First-principles data

Mn$_3$FeCo$_{10}$ [No. 6] | MEAM (force field) | Hill-averaged shear modulus G$_H$: 70.26 GPa | Hill Young's modulus E$_H$: 186.8 GPa | highest Γ-point phonon frequency of the simulation cell: 265.8 cm⁻¹ | formation energy referenced to the R-3m phases of Mn$_2$Co$_5$ and Fe$_2$Co$_5$: -3.581 meV per atom | Poisson's ratio (Voigt–Reuss–Hill average): 0.329 | longitudinal sound velocity v$_l$ (polycrystalline): 5.708 km s⁻¹
Ba2AuAs [R-3m] | GGA-PBEsol | Hill-averaged shear modulus G$_H$: 13.59 GPa | Hill Young's modulus E$_H$: 35.09 GPa | energy relative to the Fm-3m phase: 93.18 meV per atom | Poisson's ratio (Voigt–Reuss–Hill average): 0.291 | longitudinal sound velocity v$_l$ (polycrystalline): 2.697 km s⁻¹
Nb$_6$RuPd [No. 200] | PET-OMat-S (machine-learned potential) | Hill-averaged shear modulus G$_H$: 76.30 GPa | Hill Young's modulus E$_H$: 201.8 GPa | single-crystal elastic constant C11: 343.7 GPa | single-crystal elastic constant C12: 112.6 GPa | single-crystal elastic constant C44: 57.44 GPa | highest Γ-point phonon frequency of the simulation cell: 287.5 cm⁻¹
CuIn$_3$N$_2$S$_2$ [No. 115] | GGA-PBEsol | Hill-averaged shear modulus G$_H$: 35.89 GPa | Hill Young's modulus E$_H$: 96.32 GPa | single-crystal elastic constant C11: 163.6 GPa | single-crystal elastic constant C12: 57.60 GPa | single-crystal elastic constant C13: 86.97 GPa | single-crystal elastic constant C33: 125.0 GPa
cubic GeS [No. 225], at 2 GPa | rev-vdW-DF2 | Hill-averaged shear modulus G$_H$: 53.00 GPa | Hill Young's modulus E$_H$: 128.2 GPa | single-crystal elastic constant C11: 201.8 GPa | single-crystal elastic constant C44: 34.75 GPa
Zr2V3Ir [R-3m] | HSE | Hill-averaged shear modulus G$_H$: 85.78 GPa | Hill Young's modulus E$_H$: 225.0 GPa | single-crystal elastic constant C11: 293.2 GPa | single-crystal elastic constant C12: 132.1 GPa | single-crystal elastic constant C13: 153.1 GPa | single-crystal elastic constant C33: 334.5 GPa
TiIrSi [No. 187] | PET-MAD-S 1.6 (machine-learned potential) | Hill-averaged shear modulus G$_H$: 76.57 GPa | Hill Young's modulus E$_H$: 200.9 GPa | single-crystal elastic constant C11: 345.4 GPa | single-crystal elastic constant C12: 225.7 GPa | single-crystal elastic constant C13: 49.94 GPa | single-crystal elastic constant C33: 308.1 GPa
W$_2$RuAg [No. 123] | PET-OMat-S (machine-learned potential) | Hill-averaged shear modulus G$_H$: 103.1 GPa | Hill Young's modulus E$_H$: 271.3 GPa | single-crystal elastic constant C11: 317.6 GPa | single-crystal elastic constant C12: 250.2 GPa | single-crystal elastic constant C13: 180.9 GPa | single-crystal elastic constant C33: 353.6 GPa
BeCdZn$_2$S$_4$ [No. 160] | MACE-MPA-0 (machine-learned potential) | Hill-averaged shear modulus G$_H$: 27.67 GPa | Hill Young's modulus E$_H$: 73.00 GPa | single-crystal elastic constant C11: 105.9 GPa | single-crystal elastic constant C12: 46.62 GPa | single-crystal elastic constant C13: 40.37 GPa | single-crystal elastic constant C33: 142.5 GPa
Ca3Fe2O5Br2 [I4/mmm] | MACE-MPA-0 (machine-learned potential) | Hill-averaged shear modulus G$_H$: 31.02 GPa | Hill Young's modulus E$_H$: 75.95 GPa | single-crystal elastic constant C11: 136.9 GPa | single-crystal elastic constant C12: 75.70 GPa | single-crystal elastic constant C13: 16.49 GPa | single-crystal elastic constant C33: 36.86 GPa
Na$_3$Ag$_3$Sb$_2$ [No. 166] | GGA-PBEsol | Hill-averaged shear modulus G$_H$: 14.01 GPa | Hill Young's modulus E$_H$: 36.34 GPa | single-crystal elastic constant C11: 59.86 GPa | single-crystal elastic constant C12: 19.27 GPa | single-crystal elastic constant C13: 15.77 GPa | single-crystal elastic constant C33: 49.14 GPa
NaTlIn2Cl4 [P2/m] | SevenNet-0 (machine-learned potential) | Hill-averaged shear modulus G$_H$: 6.65 GPa | Hill Young's modulus E$_H$: 18.16 GPa | Poisson's ratio (Voigt–Reuss–Hill average): 0.365 | longitudinal sound velocity v$_l$ (polycrystalline): 2.787 km s⁻¹ | polycrystalline transverse sound velocity: 1.286 km s⁻¹ | θ$_D$ from elastic constants: 137.5 K
AlN | r²SCAN | Hill-averaged shear modulus G$_H$: 133.8 GPa | Hill Young's modulus E$_H$: 331.8 GPa | single-crystal elastic constant C11: 412.2 GPa | single-crystal elastic constant C12: 139.7 GPa | single-crystal elastic constant C13: 105.6 GPa [measured: shear modulus 137 GPa (ceramic, 298 K), Young's modulus 320 GPa (ceramic), C11 410 GPa, C12 149 GPa (wurtzite, 298 K), C13 98.9 GPa (single crystal, ultrasonic pulse-echo)]
CsGeO$_6$Cl [No. 149] | r²SCAN | Hill-averaged shear modulus G$_H$: 32.57 GPa | Hill Young's modulus E$_H$: 84.61 GPa | single-crystal elastic constant C11: 194.5 GPa | single-crystal elastic constant C12: 80.04 GPa | single-crystal elastic constant C13: 17.04 GPa | single-crystal elastic constant C33: 88.58 GPa
In3AlAsSb3 [Amm2] | PET-MAD-S 1.6 (machine-learned potential) | Hill-averaged shear modulus G$_H$: 21.39 GPa | Hill Young's modulus E$_H$: 55.73 GPa | Poisson's ratio (Voigt–Reuss–Hill average): 0.303 | empirically predicted hardness H$_V$: 3.230 GPa | longitudinal sound velocity v$_l$ (polycrystalline): 3.783 km s⁻¹ | polycrystalline transverse sound velocity: 2.012 km s⁻¹
W3Sn [Pm-3n] | MACE-MPA-0 (machine-learned potential) | Hill-averaged shear modulus G$_H$: 106.3 GPa | Hill Young's modulus E$_H$: 288.3 GPa | single-crystal elastic constant C11: 552.1 GPa | single-crystal elastic constant C12: 224.8 GPa | single-crystal elastic constant C44: 79.09 GPa | Poisson's ratio (Voigt–Reuss–Hill average): 0.356
C$_6$Br$_6$ [No. 14] | r2SCAN+D3(BJ) | Hill-averaged shear modulus G$_H$: 6.39 GPa | Hill Young's modulus E$_H$: 16.27 GPa | Poisson's ratio (Voigt–Reuss–Hill average): 0.274
ZnInGaTe$_3$S [No. 1] | MACE-MPA-0 (machine-learned potential) | Hill-averaged shear modulus G$_H$: 16.98 GPa | Hill Young's modulus E$_H$: 43.22 GPa | highest Γ-point phonon frequency of the simulation cell: 290.7 cm⁻¹ | formation energy referenced to the I-4 phases of ZnInGaTe$_4$ and ZnInGaS$_4$: 21.51 meV per atom | Poisson's ratio (Voigt–Reuss–Hill average): 0.273 | longitudinal sound velocity v$_l$ (polycrystalline): 3.264 km s⁻¹
Mg$_2$Ga$_2$S$_2$Se$_3$ [No. 164] | LDA | Hill-averaged shear modulus G$_H$: 24.39 GPa | Hill Young's modulus E$_H$: 62.29 GPa | single-crystal elastic constant C11: 101.6 GPa | single-crystal elastic constant C12: 39.01 GPa | single-crystal elastic constant C13: 20.78 GPa
CsRb2Ir3Te6 [Cm] | MACE-MPA-0 (machine-learned potential) | Hill-averaged shear modulus G$_H$: 22.71 GPa | Hill Young's modulus E$_H$: 58.36 GPa | Poisson's ratio (Voigt–Reuss–Hill average): 0.285 | longitudinal sound velocity v$_l$ (polycrystalline): 3.179 km s⁻¹ | polycrystalline transverse sound velocity: 1.743 km s⁻¹ | θ$_D$ from elastic constants: 185.2 K
Kr [No. 225] | rVV10 | Hill-averaged shear modulus G$_H$: 2.69 GPa | Hill Young's modulus E$_H$: 6.91 GPa | single-crystal elastic constant C11: 7.34 GPa | single-crystal elastic constant C12: 4.40 GPa | single-crystal elastic constant C44: 4.02 GPa
C5H5I3GaN [P21/c], on the lattice of C5H5Br3GaN | rVV10 | Hill-averaged shear modulus G$_H$: 6.39 GPa | Hill Young's modulus E$_H$: 17.75 GPa | Poisson's ratio (Voigt–Reuss–Hill average): 0.388
YLuK$_2$F$_8$ [No. 123] | SevenNet-0 (machine-learned potential) | Hill-averaged shear modulus G$_H$: 34.33 GPa | Hill Young's modulus E$_H$: 87.51 GPa | single-crystal elastic constant C11: 138.0 GPa | single-crystal elastic constant C12: 52.62 GPa | single-crystal elastic constant C13: 28.57 GPa | single-crystal elastic constant C33: 100.6 GPa
CdAl$_4$Sb$_4$Se [No. 160] | SevenNet-0 (machine-learned potential) | Hill-averaged shear modulus G$_H$: 16.03 GPa | Hill Young's modulus E$_H$: 43.24 GPa | single-crystal elastic constant C11: 68.98 GPa | single-crystal elastic constant C12: 35.82 GPa | single-crystal elastic constant C13: 35.50 GPa | single-crystal elastic constant C33: 76.93 GPa